At the r2SCAN level, MgCd3Ta4Cu16 in P-43m shows a unit cell volume of 327.8 Å³, a number of atoms in the cell of 24 and a volume per atom of 13.66 Å³.
According to HSE06, Ga2ZnTi in P4/mmm, #123 has a cell volume V of 60.07 Å³ and a number of formula units Z of 1.
At the SCAN+rVV10 level, TiHfSi in P4/nmm, #129 shows a volume of the unit cell (Z = 2) of 101.4 Å³ and a volume per atom of 16.90 Å³.
At the r2SCAN+rVV10 level, NbSbTe2 in P-3m1, #164 shows a conventional cell volume of 230.5 Å³, a number of atoms in the cell of 8 and a volume per atom of 28.81 Å³.
At the r2SCAN+rVV10 level, V4C3O in Cmmm shows a unit-cell volume of 143.4 Å³ and a number of atoms in the cell of 16.
According to PET-OMat-S (machine-learned potential), VHfO4 in P-42_1m, #113 has a unit-cell volume (Z = 2) of 137.9 Å³.
According to WC, BiHgBaCs in F-43m, #216 has a unit cell volume of 628.7 Å³ and a number of atoms in the cell of 16.
At the r2SCAN+rVV10 level, Pu2PaTl3Te6 in C2/m, #12 shows a conventional cell volume (Z = 2) of 854.6 Å³.
According to rigid-ion Morse (force field), SnZrBa2O6 in Fm-3m, #225 has a volume of the unit cell of 575.8 Å³ and a number of formula units Z of 4.
According to r2SCAN, CdAcSb in P6_3/mmc, #194 has a unit cell volume (Z = 2) of 185.5 Å³ and a volume per atom of 30.91 Å³.
At the r2SCAN level, Sn5Ga2In5 in C2/m, #12 shows a unit cell volume of 614.6 Å³ and a number of formula units Z of 2.
According to SCAN, CaSrO2 in R-3m, #166 has a unit cell volume (hexagonal axes) of 185.4 Å³ and a number of formula units Z of 3.
At the MS1 level, AlGaP2 in Pmc2_1, #26 shows a conventional cell volume of 164.6 Å³, a number of atoms in the cell of 8 and a volume per atom of 20.58 Å³.
At the PBEsol+D3 level, wurtzite InN shows a conventional cell volume of 60.85 Å³ and a number of atoms in the cell of 4.
At the HSE06 level, Ru7Ti in P-6m2, #187 shows a cell volume V (Z = 1) of 108.0 Å³.
At the PET-OMat-S (machine-learned potential) level, Mo3Nb3N4 in P4mm, #99 shows a unit-cell volume of 118.6 Å³ and a number of atoms in the cell of 10.
According to PBE, GaAlSc2O6 in R3, #146 has a unit cell volume (hexagonal axes) of 316.6 Å³ and a number of atoms in the cell of 30.
At the SevenNet-0 (machine-learned potential) level, NbTiLaRbO6 in F-43m, #216 shows a unit cell volume (40 atoms) of 521.3 Å³ and a volume per atom of 13.03 Å³.
At the MACE-MPA-0 (machine-learned potential) level, Ir2SrB2 in Fddd, #70 shows a volume of the conventional unit cell of 629.8 Å³ and a number of atoms in the cell of 40.
At the PBEsol level, CsCl-type KCl shows a conventional cell volume (2 atoms) of 51.72 Å³ and a volume per atom of 25.86 Å³.
At the r2SCAN level, InCu6Pd12 in R-3, #148 shows a unit cell volume (hexagonal axes) of 808.3 Å³ and a number of atoms in the cell of 57.
At the PET-OMAD-S (machine-learned potential) level, Sc3MgB8 in P6/mmm, #191 shows a volume of the unit cell (Z = 1) of 116.7 Å³.
At the MS2 level, B2 MoTa shows a unit cell volume of 32.74 Å³ and a number of atoms in the cell of 2.
At the PET-OMat-S (machine-learned potential) level, Zn2AuMn in P4/mmm, #123 shows a conventional cell volume of 59.70 Å³, a number of formula units Z of 1 and a volume per atom of 14.93 Å³.
At the r2SCAN level, Al7Ga2W2 in C2/m, #12 shows a cell volume of 352.3 Å³, a number of atoms in the cell of 22 and a volume per atom of 16.01 Å³.
According to PBEsol, α-Na2B4O7 in P-1, #2 has a unit-cell volume (52 atoms) of 594.9 Å³.
According to vdW-DF-cx, Ti4N in Pm-3m, #221 has a volume of the unit cell of 70.87 Å³, a number of atoms in the cell of 5 and a volume per atom of 14.17 Å³.
At the PBEsol level, RuZrSi in Pnma, #62 shows a cell volume of 189.7 Å³, a number of atoms in the cell of 12 and a volume per atom of 15.81 Å³.
At the r2SCAN level, HfCu2O5 in P2_1/m, #11 shows a volume of the conventional unit cell of 351.4 Å³ and a number of formula units Z of 4.
At the r2SCAN level, Ru5Ta3 in Pbam, #55 shows a unit cell volume (16 atoms) of 243.5 Å³ and a volume per atom of 15.22 Å³.
According to PET-OMAD-S (machine-learned potential), YH2Cl in P6/mmm, #191 has a unit cell volume (4 atoms) of 65.14 Å³ and a volume per atom of 16.29 Å³.
At the PBEsol level, NbNaO3 in R3m, #160 shows a cell volume (hexagonal axes, 15 atoms) of 185.6 Å³.